| compound | space group | system | expt. | method | remark | result |
|---|---|---|---|---|---|---|
| AsBr6CuFr2 | Fm-3m, no. 225 | - | - | r2SCAN+rVV10 | - | DOS effective mass m_d* of the conduction band 0.66 m_e; conduction band effective density of states N_c at 300 K 1.3e+19 cm^-3; energy distance from the lowest conduction band to the next 2.33 eV; m_h 0.41 m_e; hole DOS effective mass 1.2 m_e; effective valence band density of states (300 K) 3.2e+19 cm^-3 |
| chalcopyrite cadmium silicon diarsenide | - | - | band gap = 1.6 eV (chalcopyrite, 298 K) | HSE | - | computed band gap 1.48 eV |
| 3R beta-cuprous thiocyanate | - | - | - | r²SCAN | signs depend on the cell's orientation | SHG tensor component d33 -31.0 pm/V; SHG tensor component d31 6.94 pm/V; SHG tensor component d22 -5.54 pm/V |
| Ga2Ru5Zr2 | Cmcm, no. 63 | - | - | r²SCAN | - | volume 15.2 Å3/atom |
| Ba2GaSn6 | Fm-3m, no. 225 | - | - | r²SCAN | - | D(E_F) 0.40 per eV per atom |
| BeHgTe2 | I-42d, no. 122 | point defect Cu_Be | - | r2SCAN+rVV10, against HSE06's band edges | - | defect acceptor level above the valence band edge 0.09 eV; deepest defect level measured from the nearest band edge 0.09 eV |
| germanium(II) telluride (GeTe) | Pnma, no. 62 | - | GeTe (R3m): density = 6.2 g/cm³, cohesive energy = 589 kJ/mol (heats of formation) | r²SCAN | - | calculated density 5.57 g cm⁻³; cohesive energy E_c 3.08 eV atom⁻¹ |
| Au5Sn2Sr2 | C2/m, no. 12 | - | - | r²SCAN | - | width of the photon-energy range with hyperbolic dispersion 0.00 eV; mean interband ε″ (800–2500 nm) 38 |